Simulation summary

Q: What does DD-RSH-CAM give for a Sn dopant on an In site (Sn_{In}) in AgInGeTe4 in No. 82?
A: The (1+/0) defect level above the top of the valence band is 0.94 eV, the donor ionization energy (1+/0) is 0.47 eV, the acceptor ionization energy (0/1-) is 0.99 eV and the (0/1-) defect level below the bottom of the conduction band is 0.42 eV.

Q: What does DFT-LDA give for beta-Ga2O3 in C2/m (+1% uniaxial strain along [010])?
A: The computed band-gap energy is 2.24 eV.
Experimentally, unstrained Ga2O3 (C2/m) has a band gap of 4.9 eV (direct).